First-principles data

According to r2SCAN+U, KNiP3O9 [R3] has a vibrational entropy at 50 K of 17 J/(mol K), a vibrational entropy at 100 K of 62 J/(mol K), a vibrational entropy at 200 K of 155 J/(mol K), a vibrational entropy at 298 K of 237 J/(mol K), a vibrational entropy at 600 K of 421 J/(mol K) and a vibrational entropy at 1000 K of 582 J/(mol K).

At the r²SCAN level, Cu3Sn with Ni substituted for 6 of the 30 Cu atoms and Zn for 2 of the 10 Sn atoms shows a relative volume of formation of -9.77 %, a formation enthalpy ΔH_f of -0.0454 eV/atom and a formation energy relative to competing phases of 0.053 eV/atom.